Computed values

We ran r2SCAN meta-GGA on NbTiKO₅ [Pnma] and found that its net moment is 0.00 μB/formula unit. We ran r2SCAN+U+rVV10 on CoCs₃I₅ [Pnma] and found that its net moment per formula unit is 0.00 μB.